Calculated properties

Crystal; Space group; Case; Method; Remark; Result
Sc5In2Sb; I4/mcm; -; r²SCAN; -; bulk elastic modulus 70 GPa
PbGaTeO6; P-31c; -; r²SCAN; -; "6s-projected local density of states at the Fermi level per eV per lead atom 0.69; 6p-projected local density of states at the Fermi level per eV per lead atom 0.016; 4s-projected local density of states at the Fermi level per eV per gallium atom 0.006; 4p-projected local density of states at the Fermi level per eV per gallium atom 0.022; 5s-projected local density of states at the Fermi level per eV per tellurium atom 0.010; 5p-projected local density of states at the Fermi level per eV per tellurium atom 0.024"
K3IrO4; I4/mmm; -; r²SCAN; -; conduction-band effective mass 1.60 m_0
C12H28Cl2CuN4O10; P-1; -; r2SCAN+rVV10; -; "energy above the convex hull 443 meV per atom; cohesive energy (E_coh) 4.01 eV per atom; D_calc 1.89 g/cm³"
Sc3GaB4; Pmmm; -; r²SCAN; -; "real part of the dielectric function at 633 nm 3.7; imaginary permittivity ε″ at 633 nm 11"
thortveitite-type Sc2Ge2O7; C2/m; (100) in-plane biaxial strain of +1.5%; MACE-MPA-0+D3(BJ) (machine-learned potential); without LO-TO splitting; highest-frequency Γ mode without LO–TO splitting 932 cm-1
C5H10CuO6; P21; -; r2SCAN+rVV10; -; "K/G 2.18; vl 4.47 km/s; vt 2.39 km/s; average sound speed v_avg 2.67 km/s; characteristic Debye temperature Θ 394 K; amorphous limit of the lattice thermal conductivity 1.3 W/m-K"
Sc6P2OS3; C2/m; -; r²SCAN; -; worst-axis ρ0λ 31.3 ×10⁻¹⁶ Ω m²
Pb2C; I-4m2; -; MACE-MPA-0 (machine-learned potential); without LO-TO splitting; highest-frequency Γ mode without LO–TO splitting 401 cm-1
TmPaN2Se; I4mm; -; r²SCAN; 4f levels left out; "energy above the convex hull 1 meV per atom; D_calc 9.36 g/cm³"
Lu2RuNi3; R-3m; -; HSE; -; computed energy gap 0.00 eV
WMoRh; I4mm; -; r²SCAN; -; "electric field gradient Vzz at W -4.66 ×10²¹ V/m²; asymmetry parameter η of the W EFG tensor 0.00; electric field gradient Vzz at Mo -2.91 ×10²¹ V/m²; asymmetry parameter η of the Mo EFG tensor 0.00; size of the Mo NMR quadrupolar coupling CQ 1.55 MHz; highest pure quadrupole resonance frequency of molybdenum 0.465 MHz"
Hf2VS5Te; P3m1; on the lattice of Hf2TaS5Te; PBEsol+DMFT; -; "largest persistent d-electron local moment in the paramagnet 1.192 μB; largest equal-time local magnetic moment of any d shell 1.994 μB; mass enhancement factor 2.075"
Y8Si3PS4; R-3m; -; r²SCAN; metallic, and in good metals electrons carry most of the heat; "K/G 1.46; vl 5.94 km/s; vt 3.55 km/s; average sound speed v_avg 3.93 km/s; characteristic Debye temperature Θ 411 K; amorphous limit of the lattice thermal conductivity 0.89 W/m-K"
ordered Sc0.5Al0.5N; Pmc21; (010) surface plane; r²SCAN; -; surface energy σ 1.83 J m⁻²
ScTaSi2O8; I-4m2; -; r²SCAN; -; formation energy from the elements -3.22 eV per atom